Simulation summary

Compound; Symmetry; Method; Result
K₃PbF₇; Cm, #8; r²SCAN; cell volume V (Z = 2) 390.5 Å³
fcc cadmium; -; r²SCAN; conventional cell volume (4 atoms) 87.23 Å³
half-Heusler ScPtSb; F-43m; HSE; "cell volume V (12 atoms) 254.4 Å³; volume per atom 21.20 Å³"
Ta₂Ni; P4/nmm, #129; HISS+SOC; volume of the conventional unit cell (Z = 2) 93.37 Å³
Rh₃AgGa₂; P2/m, #10; optB88-vdW; "unit cell volume (6 atoms) 88.95 Å³; volume per atom 14.82 Å³"
CsRbSn₂I₆; P4/mmm, #123; PBE+D3(BJ); "unit cell volume 483.5 Å³; number of atoms in the cell 10"
MgTiPt; P3̄m1, #164; r²SCAN; volume of the conventional unit cell (6 atoms) 100.1 Å³
ordered PtSe₀.₅S₀.₅; P4/mmm, #123; LAK; cell volume (4 atoms) 71.21 Å³
Gd₅TiCo₂; I4/mcm, #140; GGA-PBE; volume of the conventional unit cell (Z = 4) 797.4 Å³
B2 TiOs; Pm3̄m, #221; BEEF-vdW; "volume of the conventional unit cell 29.72 Å³; number of atoms in the cell 2"
C₆H₁₂N₂Te₄; P1̄, #2; r2SCAN+D3(BJ); volume of the conventional unit cell (Z = 1) 316.5 Å³
Cu2O3; Fdd2; HSE; "unit cell volume 399.6 Å³; number of formula units Z 8"
NiCu₂Zn₃; P4/mmm, #123; GGA-PBEsol; "unit-cell volume 72.23 Å³; number of atoms in the cell 6"
Ta₂Fe₃Ga; P6₃/mmc, #194; GGA-PBEsol; unit cell volume (12 atoms) 157.4 Å³
Hf₂FeNiAs₂; I4̄2d, #122; r²SCAN; unit cell volume (24 atoms) 386.6 Å³
Cu₃Ni₃Sn₂; Fmmm, #69; r²SCAN; "volume of the conventional unit cell 422.2 Å³; number of formula units Z 4"
MnFeB₈; C2/m, #12; PET-OMat-S (machine-learned potential); "cell volume V 146.0 Å³; number of atoms in the cell 20"
C15 NdPt₂; -; RPBE; "conventional cell volume 485.8 Å³; number of formula units Z 8"
ScNi₂Si₃; I4/mmm, #139; GGA-PBE; volume of the conventional unit cell (24 atoms) 342.2 Å³
ordered Mg₀.₂Cd₀.₈Se; I4̄m2, #119; MACE-MPA-0 (machine-learned potential); unit cell volume (20 atoms) 592.4 Å³
HgBeS2; I-42d; r²SCAN; cell volume V (Z = 4) 307.4 Å³
MgSnO₂; P4mm, #99; vdW-DF-cx; "cell volume V (4 atoms) 69.93 Å³; volume per atom 17.48 Å³"
Mn₃Pt; P6₃/mmc, #194; DFT-LDA; "unit cell volume 89.80 Å³; number of formula units Z 2; volume per atom 11.23 Å³"
CeGd3S4; C2/m; r²SCAN; unit cell volume (Z = 2) 359.2 Å³
Hf₈N₅; P4̄m2, #115; r²SCAN; unit-cell volume (Z = 1) 185.2 Å³
Cs6OSe2; P-3m1; HSE; "volume of the unit cell 353.6 Å³; number of atoms in the cell 9; volume per atom 39.29 Å³"
Cs₅HF₄; I4/m, #87; GGA-PBEsol; "volume of the unit cell 540.1 Å³; number of formula units Z 2"
C₄H₄N₂O₁₀V₄Zn; Cmcm, #63; r2SCAN+rVV10; "unit cell volume 1127 Å³; number of formula units Z 4"
CeAc₂CoO₆; P2₁/c, #14; r2SCAN+U; unit cell volume (Z = 2) 301.0 Å³
PtTe; R3̄m, #166; optB86b-vdW; "conventional cell volume (hexagonal axes, 12 atoms) 277.9 Å³; volume per atom 23.16 Å³"
Nb₂Si₃C₅; I4̄m2, #119; MACE-MPA-0 (machine-learned potential); "unit cell volume 237.5 Å³; number of atoms in the cell 20; volume per atom 11.88 Å³"
ordered Zn₀.₇₅Cd₀.₂₅O; Pm3̄m, #221; MACE-MPA-0 (machine-learned potential); conventional cell volume (8 atoms) 89.42 Å³